{"formula": "RaCrS3", "sg": "P63/mmc", "xc": "DFT (r2SCAN)", "cell volume V [Å³]": 230.8, "number of formula units Z": 2}
{"formula": "KH", "sg": "Fm-3m", "xc": "PBE+D3", "cell volume V [Å³]": 174.2, "number of formula units Z": 4}
{"formula": "Li6Mn2O7", "sg": "P-1", "xc": "r2SCAN+U", "cell volume V (Z = 1) [Å³]": 129.1, "volume per atom [Å³]": 8.610}
{"formula": "CaMg2N2", "sg": "P-3m1", "xc": "DFT (PBEsol)", "cell volume V (5 atoms) [Å³]": 65.04}
{"formula": "CaAgSe2", "sg": "P4/mmm", "xc": "DFT (r2SCAN)", "cell volume V (4 atoms) [Å³]": 94.04, "volume per atom [Å³]": 23.51}
{"formula": "RbNaBi2Ti4O12", "sg": "Amm2", "xc": "DFT (PBEsol)", "cell volume V [Å³]": 516.8, "number of atoms in the cell": 40}
{"formula": "Ba2Sr2SiGeS8", "sg": "Pm", "xc": "DFT (r2SCAN)", "cell volume V [Å³]": 370.0, "number of formula units Z": 1}
{"formula": "LaY2ZrO", "sg": "P4/mmm", "xc": "SCAN", "cell volume V [Å³]": 117.7, "number of atoms in the cell": 5}
{"formula": "Ta6CN5", "sg": "P-31m", "xc": "PET-MAD-S 1.6 (machine-learned potential)", "cell volume V [Å³]": 128.1, "number of atoms in the cell": 12, "volume per atom [Å³]": 10.67}
{"formula": "AlSe", "sg": "Cm", "xc": "rev-vdW-DF2", "cell volume V (8 atoms) [Å³]": 200.6}
{"formula": "MgTiP2O8", "sg": "C2/m", "xc": "MACE-MPA-0 (machine-learned potential)", "cell volume V [Å³]": 275.5, "number of formula units Z": 2}
{"formula": "Co2SiO4", "sg": "Pnma", "xc": "r2SCAN+U", "cell volume V (Z = 4) [Å³]": 296.8}